Computed values

crystal; symmetry; theory; electronic density of states at the Fermi level N(E_F) [per eV per atom]
tetragonal Y5GaAl2; I4/mcm, tetragonal; r2SCAN meta-GGA; 0.68
orthorhombic Ba2BiZnS5; Cmc21, orthorhombic; r2SCAN+rVV10; 0.56
BaSrZn4; Imm2; r2SCAN meta-GGA; 0.52
Fe6Ge2B; P-62m; r2SCAN meta-GGA; 0.51
tetragonal TiMoN; P4/nmm, tetragonal; r2SCAN meta-GGA; 0.52
monoclinic ScAuZn11; C2/m, monoclinic; r2SCAN meta-GGA; 0.26
monoclinic Ni3SnS4; C2, monoclinic; r2SCAN meta-GGA; 0.19
trigonal SrYPd2P2; P-3m1, trigonal; r2SCAN meta-GGA; 0.21
monoclinic NaAgMnTe3; P21/m, monoclinic; r2SCAN+rVV10; 0.32
tetragonal ordered Y2Sn0.5Ge0.5Te; I-4m2, tetragonal; r2SCAN+rVV10; 0.13
cubic Sc4Ge3; I-43d, cubic; r2SCAN meta-GGA; 0.11
tetragonal Gd2PtAl4Ge2; I4/mmm, tetragonal; r2SCAN meta-GGA; 0.34